Computed values

formula	symmetry	case	theory	remark	result
La12Co6Pd	Im-3	-	r2SCAN	-	magnetic moment 0.04 μB/atom
SrP2	P21/c	substitutional carbon impurity at the phosphorus site (C_P), 4e site (0.16, 0.69, 0.33)	r2SCAN with HSE06 band edges	-	(+/0) charge transition level above the VBM 0.18 eV; (+/0) charge transition level below the CBM 1.26 eV; (0/−) charge transition level above the VBM 0.87 eV; (0/−) charge transition level below the CBM 0.58 eV
La4Ga3	R-3	-	r2SCAN	-	electric field gradient V_zz at Ga 4.29 ×10²¹ V/m²; η_Q(Ga) 0.53; Ga quadrupolar coupling constant C_Q (absolute value) 17.7 MHz; highest zero-field quadrupole resonance frequency of the Ga nuclei 9.26 MHz
cubic FeCo(110) on rhombohedral Bi2Se3(0001)	-	-	r2SCAN+rVV10	this method failed a lab check: work of separation	work of separation 1.55 J/m²
Ga3AsSe3	R3m	-	a fit to the RPA's screening (on r2SCAN's bands)	-	range-separation parameter μ 1.21 Å⁻¹
K2MnSe2	Ibam	-	PBEsol	not the ground state	Debye temperature from elastic constants 185.9 K
Cd4SnS2Se3	R-3m	-	PET-OMat-S (machine-learned potential)	-	cell volume per atom 23.4 Å3/atom
C13H15ClN4O3	P1	-	r2SCAN+rVV10 shifted to the HSE06 gap	-	long-wavelength index of refraction 1.67; electronic part of the relative permittivity (ε_el) 2.78; refractive index at 589 nm 1.70; Δn(λ → ∞) 0.223; birefringence value (Δn) at λ = 589 nm 0.245; Abbe number V_d 33
P42/mnm CoF2(100) on Pnma CaSnO3(100), fit 2	-	-	r2SCAN+rVV10 with HSE06 band edges	-	barrier height for holes going from CoF2 to CaSnO3 0.547 eV; barrier height for electrons going from CaSnO3 to CoF2 1.31 eV
LiAgHfSe3	P21/m	-	r2SCAN	-	m_e* 1.10 mₑ
Na3LaY2Se6	C2/m	-	r2SCAN+rVV10	-	elastic stiffness C11 93.2 GPa; elastic stiffness C12 25.7 GPa; elastic stiffness C13 22.9 GPa; elastic stiffness C22 93.3 GPa; elastic stiffness C23 23.0 GPa; elastic stiffness C33 57.7 GPa
Ag3TlHfS4	P-43m	-	r2SCAN	-	cell volume per atom 27.2 Å3/atom
Ti2WSi2	P4/mbm	-	LDA	doubtful: it includes the strain energy of another functional's geometry	formation energy from the elements -0.73 eV atom⁻¹
Mg2ZnTe3	P63/mcm	-	WC	-	theoretical direct band gap 0.875 eV
Fr2AgAlF6	R-3m	-	HSEsol	-	theoretical energy band gap 5.17 eV
UNi2Ge2 (101) surface	I4/mmm	outermost layer a half layer of U, subsurface Ni	r2SCAN	-	isotropic part of the surface stress tensor (positive for tension) 0.4 N/m
Gd2SiO5	C2/c	-	r2SCAN and HSE06	-	total (electronic + ionic) dielectric constant 12.0
Ag4CdGe2S7	Cc	-	r2SCAN	signs depend on the cell's orientation	electronic term of the EO tensor element r13 -1.80 pm/V; electronic term of the EO tensor element r21 1.37 pm/V; electronic term of the EO tensor element r51 -1.74 pm/V; electronic term of the EO tensor element r33 1.73 pm/V; electronic term of the EO tensor element r62 1.29 pm/V; electronic term of the EO tensor element r11 -2.83 pm/V
Eu9MgB20O41S2	P63/m	-	r2SCANh	-	spin moment per Eu atom 6.41 μ_B
cubic Li(110) on cubic Ag(111)	-	-	r2SCAN+rVV10	-	work of separation 1.67 J/m²; closest atomic contact across the interface 2.52 Å; contact potential difference V_CPD -1.31 eV
Y4O4S3	Amm2	-	GLLB-SC	-	theoretical offset of the lowest direct bandgap above the fundamental bandgap with the GLLB-SC functional 0.00 eV
In5NAs3Sb	R3m	-	HSE06	-	theoretical energy band gap 0.00 eV
orthorhombic AlGaN2(010) [wurtzite (10-10)] on orthorhombic ZnO2H2(001)	-	-	r2SCAN+rVV10	-	work of separation 1.71 J/m²; closest atomic contact across the interface 1.92 Å; interfacial dipole energy -1.16 eV
Ag2Zn5Ga4	C2/m	-	r2SCAN	-	ω_p 6.19 eV; Fermi velocity v_F (rms) 9.17 ×10⁵ m/s; figure of merit ρ_0λ 12.6 ×10⁻¹⁶ Ω m²; ħω_p,min 5.07 eV; ħω_p (max) 7.34 eV; best-axis ρλ 9.23 ×10⁻¹⁶ Ω m²